DFT results

* Rh2S3 in R-3c: PBE unit-cell volume (hexagonal axes) 496.2 Å³, number of formula units Z 6, volume per atom 16.54 Å³
* AgI2Cl4 in Imm2: r2SCAN+rVV10 unit-cell volume (Z = 2) 419.0 Å³